Calculated properties

Formula	Symmetry	Method	Result
calcium indium fluoride CaInF3	R-3c	r²SCAN	volume 17.3 Å³/atom
PdPtSbO6	C2/c	r²SCAN	energy above hull 62 meV/atom; cohesive energy 4.11 eV/atom; density 8.41 g/cm³; formation energy with spin-orbit coupling -0.855 eV/atom